trigonal HgZnSe₂ (mercury zinc selenide) (space group P3m1) / PBEsol / cell volume: 102.3 Å³ / number of formula units Z: 1 / volume per atom: 25.58 Å³
rhombohedral GaSb (gallium antimonide) (space group R3̄m) / PBE (remark: doubtful: the k-mesh, or the interpolation on it, may be too coarse) / cell volume (hexagonal axes, 6 atoms): 145.0 Å³ / volume per atom: 24.16 Å³
hexagonal TlNiCl₃ (thallium nickel chloride) (space group P6₃/mmc) / r2SCAN+rVV10 / cell volume: 449.4 Å³ / number of atoms in the cell: 20
hexagonal Y₃Hg₂Ga₄ intermetallic (space group P6̄2m) / r2SCAN / cell volume (9 atoms): 194.0 Å³
Ti2BC (space group P21/m) / PET-OMat-S (machine-learned potential) / cell volume: 84.94 Å³ / number of atoms in the cell: 8
rhombohedral HfAs₂O₇ (space group R3̄) / HSE06 / cell volume (hexagonal axes): 522.3 Å³ / number of formula units Z: 3
Ga34Ge3S35 (space group Cm) / HSE06+D3 / cell volume (144 atoms): 3046 Å³
orthorhombic Cs₂MgPbAsP (space group Pmm2) / r2SCAN / cell volume: 203.9 Å³ / number of formula units Z: 1 / volume per atom: 33.98 Å³
hexagonal V₂TeI₂ (space group P6₃/mmc) / r2SCAN / cell volume (10 atoms): 297.3 Å³ / volume per atom: 29.73 Å³
orthorhombic Co₅Al₆ intermetallic (space group Immm) / r2SCAN / cell volume: 266.8 Å³ / number of formula units Z: 2
CaMg2Al9 (space group R-3m) / r2SCAN / cell volume (hexagonal axes, 36 atoms): 683.3 Å³ / volume per atom: 18.98 Å³
cubic BeCd₃S₄ (beryllium cadmium sulfide) (space group P4̄3m) / r2SCAN / cell volume: 177.1 Å³ / number of atoms in the cell: 8 / volume per atom: 22.13 Å³
trigonal CoAu₄Cu₅ intermetallic (space group P3m1) / PBEsol / cell volume (Z = 1): 141.1 Å³ / volume per atom: 14.11 Å³
tetragonal NaLi₂AuI₄ (sodium lithium gold iodide) (space group I4̄2m) / PBEsol / cell volume (Z = 2): 552.8 Å³
trigonal K₂Pb₂PSb (space group P3m1) / PBE / cell volume (6 atoms): 216.8 Å³
orthorhombic RbSiF₅ (space group Pna2₁) / PBE0 / cell volume (Z = 4): 420.3 Å³